Computed values

[r²SCAN + spin-orbit coupling] CoIrGaAl [P4mm]: spin magnetisation = 0.11 T
[r2SCAN] Ga₂RhCo [Fm3̄m, #225]: unscreened plasma energy of free electrons = 4.88 eV, lowest plasmon = 19.61 eV, plasmonic quality −ε1/ε2 at 633 nm = 0.23, sunlight absorbed by an opaque piece = 45 %, daylight through a 10 nm film = 27 %, mean interband ε2 from 800 to 2500 nm = 17
[r²SCAN with HSE06 band edges] scheelite lutetium niobate [I4₁/a, #88], N at the O position (remark: further charges may be stable): transition level above valence band (+3/+2) = 1.02 eV, transition level below conduction band (+3/+2) = 4.33 eV, transition level above valence band (+2/-1) = 1.89 eV, transition level below conduction band (+2/-1) = 3.46 eV
[r2SCAN] Y3Ga2Si2 [C2/m]: electrons per atom (filled shells, Si 3p) = 3.0, band centre from the Fermi level (filled shells, Si 3p) = -2.76 eV